We ran r²SCAN on Sr3EuO4 (Cmmm) and found that its cell volume (Z = 2) is 271.0 Å³ and its volume per atom is 16.94 Å³.
We ran MACE-MPA-0 (machine-learned potential) on Sn<sub>2</sub>GeSiO<sub>8</sub> (C2) and found that its cell volume is 436.4 Å³, its number of formula units Z is 2 and its volume per atom is 18.18 Å³.
We ran r2SCAN+rVV10 on GaCdSbTe (R3m) and found that its cell volume (hexagonal axes, Z = 3) is 375.8 Å³ and its volume per atom is 31.32 Å³.
When Ga<sub>4</sub>Au<sub>4</sub>Mg<sub>5</sub> (I4/m) is calculated with r²SCAN, the cell volume is 483.1 Å³ and the number of formula units Z is 2.
When HgLuCsTe<sub>3</sub> (Cmcm) is calculated with r2SCAN+rVV10, the cell volume (Z = 4) is 860.2 Å³.
We ran r²SCAN on In<sub>3</sub>Ag<sub>2</sub>RuMg<sub>3</sub> (P-62m) and found that its cell volume is 175.2 Å³ and its number of formula units Z is 1.
When WIn<sub>7</sub>Ag<sub>8</sub>Te<sub>8</sub>Se<sub>8</sub> (C2) is calculated with r2SCAN+rVV10, the cell volume is 1928 Å³, the number of formula units Z is 2 and the volume per atom is 30.13 Å³.
When Y2AsO2 (I4/mmm) is calculated with SCAN+rVV10, the cell volume is 179.9 Å³ and the number of atoms in the cell is 10.
We ran GGA-PBEsol on Nb<sub>4</sub>SbAsBi<sub>2</sub> (Pc) and found that its cell volume is 330.9 Å³ and its number of formula units Z is 2.
When Sc4SbTe3 (I4/mmm) is calculated with r2SCAN+rVV10, the cell volume (16 atoms) is 403.7 Å³.
When Li<sub>4</sub>ClF<sub>3</sub> (Pm-3m) is calculated with GGA-PBEsol, the cell volume is 84.04 Å³, the number of formula units Z is 1 and the volume per atom is 10.51 Å³.
When CuAg<sub>7</sub>I<sub>8</sub> (F-43m) is calculated with r2SCAN+rVV10, the cell volume (Z = 4) is 2141 Å³ and the volume per atom is 33.45 Å³.
When Sc8As3Se4 (C2/m) is calculated with r²SCAN, the cell volume is 635.1 Å³ and the number of atoms in the cell is 30.
We ran SevenNet-0 (machine-learned potential) on Ga<sub>3</sub>AlCd<sub>4</sub>As<sub>4</sub>S<sub>4</sub> (R3m) and found that its cell volume (hexagonal axes) is 1187 Å³, its number of formula units Z is 3 and its volume per atom is 24.72 Å³.
When Sn<sub>2</sub>Ir<sub>3</sub>Ba (P6/mmm) is calculated with r²SCAN, the cell volume (Z = 1) is 126.1 Å³ and the volume per atom is 21.02 Å³.
We ran GGA-PBEsol on Pt<sub>6</sub>CrTa (P-6m2) and found that its cell volume is 119.7 Å³ and its number of formula units Z is 1.
We ran r2SCAN+U+rVV10 on MgSnO<sub>6</sub>H<sub>6</sub> (R3) and found that its cell volume (hexagonal axes, 42 atoms) is 346.5 Å³ and its volume per atom is 8.250 Å³.
We ran HSE on ZnSnSb2 (I-42d) and found that its cell volume is 507.3 Å³ and its number of atoms in the cell is 16.
When Ga3SbPAs (P3m1) is calculated with PET-OMAD-S+D3(BJ) (machine-learned potential), the cell volume (Z = 1) is 137.1 Å³ and the volume per atom is 22.85 Å³.
When BiSb<sub>3</sub>S<sub>2</sub>Te<sub>4</sub> (R3m) is calculated with r2SCAN+D3(BJ)-ATM, the cell volume (hexagonal axes) is 906.0 Å³ and the number of atoms in the cell is 30.
When ordered Si<sub>0.5</sub>Ge<sub>0.5</sub> (Imm2) is calculated with PET-OMAD-S (machine-learned potential), the cell volume (12 atoms) is 254.7 Å³ and the volume per atom is 21.23 Å³.
We ran r2SCAN+U on potassium tetrafluoroferrate(III) (P-6m2) and found that its cell volume (Z = 1) is 136.3 Å³.
We ran DFT-LDA on Sc2RuNi (P4/mmm) and found that its cell volume (Z = 1) is 60.36 Å³.
When zinc tungstate (I4<sub>1</sub>/a) is calculated with rVV10, the cell volume (24 atoms) is 280.2 Å³.
We ran HSEsol on Zn2SiTe4 (I-42m) and found that its cell volume (Z = 2) is 414.3 Å³ and its volume per atom is 29.59 Å³.
We ran GGA-PBEsol on AlNiCo<sub>2</sub>Nb<sub>2</sub> (P2/m) and found that its cell volume is 78.34 Å³ and its number of atoms in the cell is 6.
We ran r2SCAN+D4 on Cd5HgSe3Te3 (P3m1) and found that its cell volume is 379.9 Å³, its number of atoms in the cell is 12 and its volume per atom is 31.66 Å³.
We ran MACE-MPA-0 (machine-learned potential) on NbTiSi<sub>4</sub> (F222) and found that its cell volume is 347.9 Å³ and its number of formula units Z is 4.
We ran GGA-PBEsol on Lu2TaNbO8 (P2) and found that its cell volume is 140.7 Å³, its number of atoms in the cell is 12 and its volume per atom is 11.73 Å³.
When BaGe2PN5 (P212121) is calculated with r2SCAN+rVV10, the cell volume is 476.6 Å³, the number of formula units Z is 4 and the volume per atom is 13.24 Å³.
When Y<sub>5</sub>Ge<sub>2</sub>O<sub>12</sub> (C2/m) is calculated with r²SCAN, the cell volume is 483.0 Å³ and the number of atoms in the cell is 38.
We ran r²SCAN on K<sub>2</sub>FeC<sub>4</sub>N<sub>4</sub> (P4/m) and found that its cell volume is 372.5 Å³ and its number of formula units Z is 1.